## film of BaSi2O5(100) (Pnma) on WSe2(0001) (P63/mmc)
r2SCAN+rVV10 results
W_sep: 0.27 J/m2
shortest distance across the interface: 3.47 Å
interfacial dipole: -0.20 eV

## film of Sr3SiO(100) (Pnma) on TiPtGe(110) (F-43m)
r2SCAN+rVV10 results
W_sep: 1.60 J/m2
shortest distance across the interface: 2.52 Å

## film of Mo(100) (Im-3m) on HfN(100) (Fm-3m)
r2SCAN+rVV10 results
W_sep: 5.94 J/m2
shortest distance across the interface: 2.18 Å
Φ(Mo) − Φ(HfN): 1.68 eV

## Pnma Sb2Se3(100) on Pnma Sb2S3(100)
r2SCAN+rVV10 results
W_sep: 0.43 J/m2
shortest distance across the interface: 3.38 Å
interfacial dipole: -0.08 eV

## film of CuAlS2(110) (I-42d) on Rb3AuO(110) (Pm-3m)
r2SCAN+rVV10 results
W_sep: 0.378 J/m2
shortest distance across the interface: 3.37 Å

## film of CaPtF6(01-12) (R-3) on LaYO3(110) (Pnma)
r2SCAN+rVV10 results
W_sep: 0.94 J/m2
shortest distance across the interface: 2.15 Å
interfacial dipole: 2.28 eV

## P63/mmc Ru(0001) on P-4m2 InGaP2(100) [zincblende (110)]
r2SCAN+rVV10 results
remark: this method failed a lab check: work of separation
W_sep: 2.94 J/m2

## film of Pt(111) (Fm-3m) on Ge2As2Te5(0001) (P-3m1)
r2SCAN+rVV10 results
remark: this method failed a lab check: work of separation
W_sep: 1.73 J/m2

## film of PbS(110) (Fm-3m) on K2Se3(100) (Cmc21), coincidence cell 2
r2SCAN+rVV10 results
W_sep: 0.447 J/m2
shortest distance across the interface: 3.02 Å
interfacial dipole: 0.156 eV

## film of BaCeO3(001) (Pnma) on Te(10-10) (P3121)
r2SCAN+rVV10 results
W_sep: 0.62 J/m2
shortest distance across the interface: 2.36 Å
interfacial dipole: -1.00 eV

## Ag(001)/AlF3(10−10) stack
r2SCAN+rVV10 results
remark: this method failed a lab check: a work of adhesion's change between two substrates
W_sep: 0.220 J/m2
adhesion work (no more than twice the surface energy of the metal): 0.220 J/m2
contact angle θ: 146 °

## film of Ti8C5(0001) (R-3m) on Sb2TeSe2(0001) (R3m)
r2SCAN+rVV10 results
remark: this method failed a lab check: work of separation
W_sep: 2.67 J/m2

## film of MnPd(110) (P4/mmm) on HgCdTe2(100) (P-4m2) [zincblende (110)]
r2SCAN+rVV10 results
remark: this method failed a lab check: work of separation
W_sep: 1.55 J/m2

## film of Tl(10-10) (P63/mmc) on Co(0001) (P63/mmc)
r2SCAN+rVV10 results
W_sep: 1.86 J/m2
shortest distance across the interface: 2.68 Å
Φ(Tl) − Φ(Co): -1.42 eV

## Pa-3 SrN2O6(100) on I4/mmm Ba4Sb2O(001)
r2SCAN+rVV10 results
W_sep: 0.49 J/m2
shortest distance across the interface: 2.80 Å
interfacial dipole: 1.52 eV

## film of YbIn(100) (Pm-3m) on SrWO4(001) (I41/a)
r2SCAN+rVV10 results
remark: this method failed a lab check: work of separation
W_sep: 2.04 J/m2

## film of HoRh(100) (Pm-3m) on TiAl3(001) (I4/mmm)
r2SCAN+rVV10 results
W_sep: 4.18 J/m2
shortest distance across the interface: 2.37 Å
Φ(HoRh) − Φ(TiAl3): -0.23 eV

## film of Cs2TeCl6(111) (Fm-3m) on CdSe(10-10) (P63mc)
r2SCAN+rVV10 results
W_sep: 0.214 J/m2
shortest distance across the interface: 2.74 Å
interfacial dipole: -0.852 eV

## F-43m InSb(100) on Fd-3m Ge(100), fit 2
r2SCAN+rVV10 results
W_sep: 1.17 J/m2
shortest distance across the interface: 2.61 Å
interfacial dipole: -0.427 eV

## film of Sr3P4(110) (Fdd2) on Ag2ZnSnS4(110) (I-42m)
r2SCAN+rVV10 results
W_sep: 1.08 J/m2
shortest distance across the interface: 2.33 Å
interfacial dipole: -1.85 eV

## film of ScSb(100) (Fm-3m) on LiI(100) (Fm-3m)
r2SCAN+rVV10 results
remark: this method failed a lab check: work of separation
W_sep: 0.683 J/m2

## Fm-3m NiSi2(110) on P4/nmm Bi2OS2(001)
r2SCAN+rVV10 results
remark: this method failed a lab check: work of separation
W_sep: 0.63 J/m2

## Sb(0001)/TaC(001) stack
r2SCAN+rVV10 results
W_sep: 0.76 J/m2
adhesion work (no more than twice the surface energy of the metal): 0.60 J/m2
contact angle θ: 0 °
interface distance d_int: 2.81 Å

## film of TbTe(100) (Fm-3m) on BaTiO3(11-20) (R3m)
r2SCAN+rVV10 results
remark: this method failed a lab check: work of separation
W_sep: 1.34 J/m2

## film of Zr5Si3(0001) (P63/mcm) on NiB(111) (Cmcm), coincidence cell 3
r2SCAN+rVV10 results
W_sep: 3.53 J/m2
shortest distance across the interface: 2.07 Å
Φ(Zr5Si3) − Φ(NiB): -1.32 eV

## Ir(001)/Li3PO4(110) stack
r2SCAN+rVV10 results
remark: this method failed a lab check: a work of adhesion's change between two substrates
W_sep: 0.72 J/m2
adhesion work (no more than twice the surface energy of the metal): 0.72 J/m2
contact angle θ: 143 °

## film of TmMg(110) (Pm-3m) on TaN(100) (Fm-3m)
r2SCAN+rVV10 results
W_sep: 2.79 J/m2
shortest distance across the interface: 2.20 Å
Φ(TmMg) − Φ(TaN): 0.863 eV

## Os(0001)/β-silicon nitride-structured Si3N4(0001) stack
r2SCAN+rVV10 results
remark: this method failed its lab check
W_sep: 3.17 J/m2
adhesion work (no more than twice the surface energy of the metal): 3.17 J/m2
contact angle θ: 98 °

## film of SiO2(001) (P41212) on BeSe(110) (F-43m)
r2SCAN+rVV10 results
W_sep: 1.77 J/m2
shortest distance across the interface: 1.46 Å
interfacial dipole: 2.11 eV

## film of La3TaO7(110) (Cmcm) on MgBr2(0001) (P-3m1)
r2SCAN+rVV10 results
W_sep: 0.455 J/m2
shortest distance across the interface: 1.90 Å
interfacial dipole: -1.78 eV

## film of ZrN(100) (Fm-3m) on Sc2O3(100) (Ia-3)
r2SCAN+rVV10 results
remark: this method failed a lab check: work of separation
W_sep: 1.02 J/m2

## film of Sc2C(01-11) (P-3m1) on KLaTe2(01-12) (R-3m)
r2SCAN+rVV10 results
remark: this method failed a lab check: work of separation
W_sep: 0.94 J/m2